Cd2STe (space group R3m), 12% unlike-species pairs, R3m ordering; SevenNet-l3i5 (machine-learned potential); ΔE relative to the R3m ordered structure (25% unlike pairs) -0.640 meV per atom